Simulation summary

| Formula | Space group | Theory | Formation energy from the elements [eV/atom] |
|---|---|---|---|
| LiCa2Mg | P4/mmm | DFT (r2SCAN) | 0.0 |
| SrNiO₃ | #186 | r2SCAN+U | -1.9 |
| Y₂Al₂I | #194 | r2SCAN+rVV10 | -0.8 |
| LuNiGa₂ | #63 | DFT (r2SCAN) | -0.7 |
| ordered GeAs₀.₇₅P₁.₂₅ | #8 | optB86b-vdW | 0.0 |
| TlHg₅Cl₁₁ | #12 | r2SCAN+rVV10 | -0.9 |
| LiGeN | #166 | r2SCAN+rVV10 | -0.2 |
| TiNbC₂ | #123 | DFT (r2SCAN) | -0.9 |
| ZnMn2N2 | I4/mmm | DFT (r2SCAN) | -0.3 |
| Ca6SiN2Se | R32 | hybrid DFT (HSE06) | -1.0 |
| GeI₃F | #160 | r2SCAN+rVV10 | -0.8 |
| SrCuSeF | #129 | r2SCAN+rVV10 | -2.3 |